Computed values

ZnAg4Mg5 (space group #123); DFT-r2SCAN; unit-cell volume (10 atoms) 179.1 Å³; volume per atom 17.91 Å³
Sn2Pb4Te5Se (space group #12); PET-OMAD-S (machine-learned potential); unit-cell volume 762.3 Å³; number of formula units Z 2
TiNiAl2 (space group I4/mmm); MACE-MPA-0 (machine-learned potential); unit-cell volume (8 atoms) 110.2 Å³
β-quartz SiO2; DFT-PBEsol; unit-cell volume (9 atoms) 124.7 Å³
YBiO4 (space group C2/c); DFT-HSE06; unit-cell volume (24 atoms) 313.6 Å³
Sr2PtLi (space group Cm); PET-OMat-S (machine-learned potential); unit-cell volume 262.3 Å³; number of formula units Z 2
Sc2InBN4 (space group P4/mmm); SevenNet-0 (machine-learned potential); unit-cell volume 90.72 Å³; number of formula units Z 1
TiHfSr2O6 (space group #87); DFT-PBEsol; unit-cell volume 252.2 Å³; number of formula units Z 2
NaCl-type HgS; rev-vdW-DF2; unit-cell volume 169.4 Å³; number of formula units Z 4
NiYO3 (space group #148); r²SCAN+U; unit-cell volume (hexagonal axes) 315.3 Å³; number of atoms in the cell 30; volume per atom 10.51 Å³
In2PAs (space group P3m1); OFR2; unit-cell volume 213.5 Å³; number of atoms in the cell 8; volume per atom 26.69 Å³
tetradymite-type Sb2SeTe2; DFT (LDA); unit-cell volume (hexagonal axes, Z = 3) 433.2 Å³; volume per atom 28.88 Å³
B2NAs (space group #187); r²SCAN+rVV10; unit-cell volume 54.10 Å³; number of formula units Z 1
C17H18N2O3 (space group #2); r²SCAN+rVV10; unit-cell volume (80 atoms) 696.8 Å³
Al2BaTeI6 (space group #1); r²SCAN+rVV10; unit-cell volume 417.8 Å³; number of formula units Z 1
A15 GaMo3; DFT-HSE06; unit-cell volume (Z = 2) 119.0 Å³
ZrFeF7 (space group #4); r²SCAN+U+rVV10; unit-cell volume (Z = 2) 223.9 Å³
Cu2CoCa (space group #160); DFT-HSE06; unit-cell volume (hexagonal axes) 233.2 Å³; number of formula units Z 3
CuIr2B (space group #194); DFT-r2SCAN; unit-cell volume (Z = 2) 95.28 Å³
AlIn3SbAs3 (space group #156); DFT-r2SCAN; unit-cell volume 229.5 Å³; number of atoms in the cell 8; volume per atom 28.68 Å³
Mo3WSeTe7 (space group #156); rev-vdW-DF2; unit-cell volume 296.7 Å³; number of formula units Z 1
Rb2ScGaBr6 (space group R-3); WC; unit-cell volume (hexagonal axes, 30 atoms) 1001 Å³; volume per atom 33.36 Å³
NiFe7 (space group #47); DFT-PBEsol; unit-cell volume 87.82 Å³; number of atoms in the cell 8
AlGaCu2O4 (space group #82); PBEsol+U; unit-cell volume 179.2 Å³; number of atoms in the cell 16